DFT results

Li$_2$EuYbH$_6$ (P4/mmm, no. 123); r2SCAN meta-GGA; unit cell volume (Z = 1): 96.70 Å³; volume per atom: 9.670 Å³
Rb$_2$AgHgCl$_6$ (P2$_1$/c, no. 14); r2SCAN+rVV10; conventional cell volume (Z = 2): 560.4 Å³
Zr2Ni (I4/mcm); EAM (force field); cell volume (Z = 4): 213.4 Å³
Al2B3N4P (Imm2); GGA-PBE; volume of the unit cell: 178.0 Å³; number of atoms in the cell: 20